At the r2SCAN with spin–orbit coupling level, hole carriers in Nb4SnBa6O18 (R-3m) shows a S at carrier concentration 1e+18 cm⁻³ and T = 300 K of 762 μV K⁻¹, a S at carrier concentration 1e+19 cm⁻³ and T = 300 K of 563 μV K⁻¹, a S at carrier concentration 1e+20 cm⁻³ and T = 300 K of 365 μV K⁻¹ and a S at carrier concentration 1e+21 cm⁻³ and T = 300 K of 168 μV K⁻¹.
According to r2SCAN+U, V2ZnMgO6 (Cm) has an elastic constant C11 of 152 GPa, an elastic constant C12 of 83.2 GPa, an elastic constant C13 of 54.1 GPa, an elastic constant C22 of 194 GPa, an elastic constant C23 of 108 GPa and an elastic constant C33 of 153 GPa.
At the r2SCAN meta-GGA level, Gd4Zr3O12 (P-1) shows an effective mass of electrons at an angle of 3° to the crystallographic b axis of 3.8 m0, a conduction-band effective mass at 15° from the c axis of 11 m0 and a CB effective mass me* at 9° from the a* direction of 42 m0.
According to HSE06 hybrid DFT, Cs2PrF5 (Pnma) (remark: 4f levels left out) has a calculated Eg^dir of 8.68 eV.
At the r2SCAN+rVV10 level, La5Te7 (C2/m) shows a Drude plasma frequency of 1.60 eV, an RMS Fermi velocity of 4.55 ×10⁵ m/s, a ρ·λ of 88.4 ×10⁻¹⁶ Ω m², an ωp,min of 0.75 eV, a ħω_p (max) of 2.40 eV and a ρ0λ along the best axis of 40.7 ×10⁻¹⁶ Ω m².
According to r2SCAN meta-GGA, Pa4Li3KO12 (Im-3) has a (Vxx − Vyy)/Vzz at the Pa site of 0.00, a Vzz(O) of -0.44 ×10²¹ V/m², a (Vxx − Vyy)/Vzz at the O site of 0.18, a magnitude of CQ(O) of 0.270 MHz and a highest zero-field quadrupole resonance frequency of the O nuclei of 0.081 MHz.
At the r2SCAN+rVV10 level, tetragonal double perovskite AuAgCs2Cl6 shows a band gap pressure coefficient of -183 meV/GPa, a calculated change in band gap per unit volumetric strain of 4.24 eV, a calculated rate of change of the minimum vertical gap with the natural logarithm of volume of 3.27 eV and an inverse volume compressibility of 23.2 GPa.
According to GAM, CsAs4N3O6 (P6/mmm) (+5.4% shear strain between [1-100] and [11-20]) (remark: doubtful) has a directionally averaged hole effective mass (harmonic mean) of 3.007 m0.
At the r2SCAN meta-GGA level, CoCeGe2 (Cmcm) shows an electronic DOS at the Fermi energy of 0.83 per eV per atom.
At the HSE06 hybrid DFT level, U2TlO6 (Imma) shows a calculated Eg^dir of 2.88 eV.
According to r2SCAN meta-GGA, Co2YLaSi4 (Pm) has a slope of ln(magnetic moment) vs. ln(volume) of 1.87 and an inverse volume compressibility of 123 GPa.
According to r2SCAN meta-GGA, LaBa2AsO6 (Fm-3m) has a ΔEf of -2.76 eV per atom.
At the r2SCAN+rVV10 with HSE06 band edges level, Fd-3m Ge(111) on Pnma YCuS2(001) shows a VBO (film − the substrate) of 1.70 eV and a CBO (film − the substrate) of -0.282 eV.
At the DFT (PBEsol) level, Al3Hf4Sc2 (P63/mcm) (remark: the magnetic order is undecided) shows a magnetization M of 0.04 μ_B/atom.
At the DFT-LDA level, Al2InBSb4 (R3m) shows a calculated band gap Eg of 0.00 eV.
At the r2SCAN+rVV10 with HSE06 band edges level, P-3m1 HfSe2(0001) on P-3m1 La2O3(0001) shows a VBO (film − the substrate) of 0.0205 eV and a CBO (film − the substrate) of -4.25 eV.
At the r2SCAN meta-GGA level, NiSbTe (Pmn21) shows a total EPC strength λ of 0.319 and a 300 K electron mean free path of 8.382 nm.
According to SevenNet-l3i5 (machine-learned potential), CaPdF6 (Fm-3m) has a bulk modulus B0 of 65 GPa.
According to r2SCAN meta-GGA, Sn2Zn2Eu (P4/nmm) has a DOS at the Fermi level (SOC included) of 0.21 per eV per atom.
According to SevenNet-l3i5+D3(BJ) (machine-learned potential), a nanosheet of PdLi2Br6 (P-31m) (2 layers) has an energy of cleavage of 0.23 J/m^2.
At the HSE06 hybrid DFT level, the Si(La)–Sr(La) center in hexagonal lanthana shows an E(0/+1) - E_VBM of 0.73 eV, an E_CBM - E(0/+1) of 4.57 eV, an E(−2/0) - E_VBM of 4.79 eV and an E_CBM - E(−2/0) of 0.52 eV.
At the r2SCAN meta-GGA level, Ca2ScPt3Ge4 (P-4m2) shows a product of resistivity and electron mean free path along the least favourable axis of 25.6 ×10⁻¹⁶ Ω m².
According to r2SCAN meta-GGA, YAg2SbSe4 (P2/m) has an electron band mass of 0.23 m0.
At the r2SCAN+U level, UIn3Cl7 (Cm) shows an n-type DOS effective mass of 3.7 m0, an effective conduction band density of states (300 K) of 1.8e+20 cm⁻³, an energy offset of the next same-spin conduction band of 0.14 eV, an energy offset to the CBM of the other spin channel of 1.06 eV, a hole effective mass mp* of 1.0 m0 and a hole density-of-states effective mass of 0.63 m0.
According to r2SCAN meta-GGA, InZn3Sc4 (R-3m) has a Vzz(In) of -0.22 ×10²¹ V/m², a (Vxx − Vyy)/Vzz at the In site of 0.00, a magnitude of CQ(In) of 4.09 MHz and a highest zero-field quadrupole resonance frequency of the In nuclei of 0.682 MHz.
According to r2SCAN meta-GGA, VNiP (P-62m) has an atomic volume of 11.7 Å3/atom.
According to r2SCAN+U shifted to the HSE06 gap, ZnV3O13P3 (P21) has a refractive index at 589 nm at 28° to the c axis of 1.82, a refractive index at 589 nm for light polarized at 39° to a of 1.96 and a b-axis refractive index at 589 nm of 2.03.
At the r2SCAN+rVV10 level, a-Zr0.36Al0.26Nb0.23Y0.15O1.91 (remark: a learned potential made the glass) shows an average Al Born effective charge Z* of 3.07 e, an average Nb Born effective charge Z* of 5.60 e, an average O Born effective charge Z* of -2.36 e, an average Y Born effective charge Z* of 4.02 e and an average Zr Born effective charge Z* of 5.07 e.
According to LDA+SOC, ScLuS2F2 (Imma) has a directionally averaged hole effective mass (harmonic mean) of 0.455 m0.
According to r2SCAN meta-GGA, Ga2Si2O7 (C2/c) has a ρ of 4.20 g cm⁻³, a ΔE vs. competing phases of 27 meV per atom and an atomization energy per atom of 5.71 eV per atom.
At the r2SCAN+rVV10 shifted to the HSE06 gap level, AgNaCsAs (P21/m) shows a calculated energy difference ΔE (absorption onset minus band gap) of 0.31 eV, an energy at which direct absorption first reaches 10 per micrometre of 1.88 eV, a direct absorption coefficient at 589 nm of 17 per μm and a theoretical maximum power conversion efficiency of a 0.5 μm thick solar cell from direct absorption of 22.2 %.
According to r2SCAN+rVV10, Ba2YTe3 (C2/m) has a mean Bader charge on barium atoms of 1.30 e, a mean Bader charge on yttrium atoms of 1.80 e and a mean Bader charge on tellurium atoms of -1.46 e.